DFT results

monoclinic TiTaGeSi3 in C2, #5 | PET-OMAD-S (machine-learned potential) | unit cell volume (Z = 2): 173.7 Å³
Ba4Pd4TeSe3 in Imm2 | GAM | unit cell volume: 694.6 Å³ | number of atoms in the cell: 24
tetragonal Ta2Al3 in I4/mmm, #139 | OFR2 | unit-cell volume: 163.2 Å³ | number of atoms in the cell: 10
CaHf5O11 in Cmcm | r2SCAN | unit cell volume (Z = 4): 967.0 Å³
monoclinic AlBiSe in P21/m, #11 | LDA | unit cell volume: 170.6 Å³ | number of formula units Z: 2
Pt2Sn3 in P63/mmc | PET-OMat-S (machine-learned potential) | unit-cell volume (10 atoms): 223.5 Å³
tetragonal PtNiSi2 in P4mm, #99 | PET-OMat-S (machine-learned potential) | cell volume: 53.19 Å³ | number of atoms in the cell: 4
monoclinic VTaGe2Si2 in C2, #5 | PBE | unit cell volume (Z = 2): 178.6 Å³ | volume per atom: 14.88 Å³